Simulation summary

FeHC₅O₄ (space group C2/m) / DFT-r2SCAN / conventional cell volume (Z = 4) 444.8 Å³
Nb2Ru (space group I4/mmm) / revTPSS / volume of the conventional unit cell (Z = 2) 97.99 Å³
Sc₂Ni₂BiSb (space group Pm) / DFT-r2SCAN / unit cell volume (Z = 4) 463.7 Å³ / volume per atom 19.32 Å³
La₂GeS (space group I4₁/amd) / r²SCAN+rVV10 / unit cell volume 448.3 Å³ / number of atoms in the cell 16
Sr₈N₄Se (space group F4̄3m) / DFT-r2SCAN / volume of the conventional unit cell 1477 Å³ / number of atoms in the cell 52
barite (barium sulphate) / DFT-PBEsol / volume of the conventional unit cell (24 atoms) 341.9 Å³
LaScOS₂ (space group P4/nmm) / DFT-PBEsol / unit cell volume 196.1 Å³ / number of atoms in the cell 10
CsKAg₂Te₂ (space group P3̄m1) / DFT-PBEsol / cell volume V 200.0 Å³ / number of formula units Z 1 / volume per atom 33.34 Å³
Sr2AgAl (space group P21/m) / DFT-r2SCAN / cell volume V (8 atoms) 263.5 Å³
NaSnF₂Br (space group P2₁/m) / DFT-r2SCAN / unit cell volume 206.8 Å³ / number of formula units Z 2
TiZr₂TaSi₄ (space group Pmm2) / PET-OMAD-S (machine-learned potential) / cell volume V (Z = 1) 129.6 Å³
NbMoCo₆ (space group P6̄m2) / DFT-PBE / unit-cell volume (8 atoms) 93.83 Å³
SrPdPtSi₂ (space group I4̄m2) / DFT-r2SCAN / unit cell volume (10 atoms) 185.2 Å³
gallium(III) arsenide (space group P6₃/mmc) / vdW-DF3-opt1 / volume of the conventional unit cell (4 atoms) 76.11 Å³ / volume per atom 19.03 Å³
CsK₂ScV₂O₈ (space group P3̄m1) / DFT-PBE / cell volume V (14 atoms) 234.1 Å³
TaMoCo₆ (space group P6̄m2) / DFT-r2SCAN / cell volume 94.08 Å³ / number of atoms in the cell 8
Cu₂Al₃ (space group P3̄m1) / EAM (force field) / volume of the conventional unit cell (5 atoms) 79.78 Å³
HfNb₂C₃ (space group P3̄m1) / DFT-r2SCAN / cell volume (Z = 1) 69.84 Å³
Hf₂TiSnS₄Se₄ (space group C2/m) / r²SCAN+rVV10 / cell volume V (24 atoms) 557.2 Å³
RbAgBr₃Cl (space group C2) / r²SCAN+rVV10 / cell volume 737.0 Å³ / number of atoms in the cell 24
SnSi₇ (space group P4̄m2) / GFN1-xTB (tight binding) / cell volume 184.3 Å³ / number of atoms in the cell 8
FeB2 (space group R-3m) / BEEF-vdW / unit-cell volume (hexagonal axes, 18 atoms) 137.1 Å³
VTi₃C₄ (space group Cmmm) / GFN1-xTB (tight binding) / unit-cell volume (Z = 2) 149.5 Å³ / volume per atom 9.345 Å³
VCoAl₅ (space group P4/mmm) / DFT-r2SCAN / cell volume V 103.5 Å³ / number of formula units Z 1
Cr2TeO6 (space group P42/mnm) / DFT-r2SCAN / volume of the conventional unit cell 187.2 Å³ / number of formula units Z 2
Ba₄Zn₂Sb₃P (space group Cm) / DFT-PBEsol / unit cell volume 656.2 Å³ / number of atoms in the cell 20
LuHfSbO₆ (space group P2) / r²SCANh / unit cell volume (36 atoms) 418.0 Å³
SrMo₂Si₂C (space group P4/mmm) / DFT-HSE06 / unit-cell volume (Z = 1) 97.90 Å³
C14H12O3N4 (space group P21) / r²SCAN+D4 / unit cell volume (66 atoms) 599.3 Å³
CsK₂AsO₄ (space group I4̄2m) / r²SCAN+D4 / cell volume (Z = 2) 318.6 Å³
MgZn₃STe₃ (space group Pm) / DFT-PBEsol / cell volume 213.5 Å³ / number of atoms in the cell 8
VCoRhSi (space group F4̄3m) / DFT-r2SCAN / conventional cell volume 197.8 Å³ / number of formula units Z 4